Measured properties

formula & method & Sommerfeld coefficient [mJ/(mol K²)] \\
\hline
NpSn3 (paramagnetic state, above the Neel temperature) & experiment & 242 \\
CePt3Si (CePt3B type, normal state, from high-field data) & experiment & 360 \\
Re0.70Os0.30 (P63/mmc, A3 (hcp)) & experiment & 2.05 \\
Nb2SnC (MAX phase) & experiment & 5.72 \\
CeCu2Si2 (approximate, heavy-fermion normal state) & experiment & 700 \\
Hf & experiment & 2.4 \\
Cu & experiment & 0.687 \\
UBe13 & experiment & 825 \\
Sn (white) & experiment & 1.82 \\
PuRhGa5 (P4/mmm, HoCoGa5 type) & experiment & 70 \\
U (orthorhombic) & experiment & 10.9 \\
Rh0.85Ru0.15 & experiment & 4.556 \\
YNi2B2C (normal state, from 8 T data at 3.5-20 K) & experiment & 19.74 \\
Al & experiment & 1.38 \\
Ti0.94Mo0.05Al0.01 (as-quenched) & experiment & 5.07 \\
Na & experiment & 1.4 \\
Ti0.1Nb0.9 (Im-3m, bcc) & experiment & 10.3 \\
Ta2AlC (211 MAX phase) & experiment & 7.08 \\
YbPtSb (C/T extrapolated to 0 K from below the Neel temperature) & experiment & 9000 \\
Ta & experiment & 5.9 \\
C (graphite) & experiment & 0.014 \\
CePd2Si2 (magnetically ordered state) & experiment & 250 \\
URu2Si2 (I4/mmm, ThCr2Si2 type) & experiment & 65 \\
Np (orthorhombic) & experiment & 10 \\
NdS & experiment & 3.56 \\
Sn (I41/amd, β (white)) & experiment & 1.78 \\
YbCu2Si2 (polycrystal, mixed valent, from C/T fit between 10 and 14 K) & experiment & 131 \\
Ni & experiment & 7.02 \\
MnB2 & experiment & 2.799 \\
UPd2Al3 & experiment & 139.8 \\
Zr & experiment & 2.9 \\
Li2Pd3B (polycrystal) & experiment & 9.78 \\